First-principles data

1. Ba2PaAs3 (#12): r2SCAN+rVV10 barycentre of the filled part of the As 4s band referenced to the valence band edge Ev -9.09 eV, As 4p electron count per atom (filled states) 4.2, barycentre of the filled part of the As 4p band referenced to the valence band edge Ev -1.15 eV
2. Rb3SbS4 (#62): r2SCAN+rVV10 barycentre of the filled part of the S 3p band referenced to the valence band edge Ev -1.14 eV
3. FeIn2Te4 (#121): r2SCAN+rVV10 barycentre of the filled part of the Te 5s band referenced to the valence band edge Ev -11.06 eV, Te 5p electron count per atom (filled states) 4.4, barycentre of the filled part of the Te 5p band referenced to the valence band edge Ev -2.46 eV
4. BaGa2Se4 (#97): r2SCAN+rVV10 barycentre of the filled part of the Se 4p band referenced to the valence band edge Ev -1.69 eV
5. Tl6SI4 (#128): r2SCAN+rVV10 barycentre of the filled part of the I 5p band referenced to the valence band edge Ev -1.99 eV
6. MnIn2SeS3 (P1): r2SCAN+rVV10 barycentre of the filled part of the Se 4p band referenced to the valence band edge Ev -2.21 eV, S 3p electron count per atom (filled states) 4.8, barycentre of the filled part of the S 3p band referenced to the valence band edge Ev -2.54 eV
7. Na2Au2ThTe4 (#12): r2SCAN+rVV10 barycentre of the filled part of the Te 5s band referenced to the valence band edge Ev -11.52 eV, Te 5p electron count per atom (filled states) 4.6, barycentre of the filled part of the Te 5p band referenced to the valence band edge Ev -2.96 eV
8. TlHfPS5 (#2): r2SCAN+rVV10 barycentre of the filled part of the S 3p band referenced to the valence band edge Ev -2.22 eV
9. Cs2NaGeCl5 (#36): r2SCAN+rVV10 barycentre of the filled part of the Cl 3p band referenced to the valence band edge Ev -2.43 eV
10. CsCeCdS3 (#63): r2SCAN+rVV10 barycentre of the filled part of the Cd 4d band referenced to the valence band edge Ev -9.45 eV, S 3p electron count per atom (filled states) 4.9, barycentre of the filled part of the S 3p band referenced to the valence band edge Ev -3.11 eV
11. La(SH)3 (#176): r2SCAN meta-GGA barycentre of the filled part of the S 3p band referenced to the valence band edge Ev -2.52 eV
12. Cs2TlMoBr6 (#225): r2SCAN+U+rVV10 barycentre of the filled part of the Mo 4d band referenced to the valence band edge Ev -2.44 eV, Br 4p electron count per atom (filled states) 5.5, barycentre of the filled part of the Br 4p band referenced to the valence band edge Ev -1.74 eV
13. As2TeSe2 (R-3m): r2SCAN+rVV10 barycentre of the filled part of the Te 5p band referenced to the valence band edge Ev -2.74 eV, Se 4p electron count per atom (filled states) 4.2, barycentre of the filled part of the Se 4p band referenced to the valence band edge Ev -3.04 eV
14. Ba3GaSb3 (Pnma): r2SCAN+rVV10 barycentre of the filled part of the Sb 5s band referenced to the valence band edge Ev -8.52 eV, Sb 5p electron count per atom (filled states) 4.4, barycentre of the filled part of the Sb 5p band referenced to the valence band edge Ev -1.52 eV
15. BaIn4Te7 (#31): r2SCAN+rVV10 barycentre of the filled part of the Te 5s band referenced to the valence band edge Ev -10.58 eV, Te 5p electron count per atom (filled states) 4.5, barycentre of the filled part of the Te 5p band referenced to the valence band edge Ev -2.00 eV
16. C16H11BrI2Te (P-1): r2SCAN+rVV10 barycentre of the filled part of the Te 5p band referenced to the valence band edge Ev -4.08 eV, I 5p electron count per atom (filled states) 5.4, barycentre of the filled part of the I 5p band referenced to the valence band edge Ev -0.99 eV, Br 4p electron count per atom (filled states) 5.0, barycentre of the filled part of the Br 4p band referenced to the valence band edge Ev -3.09 eV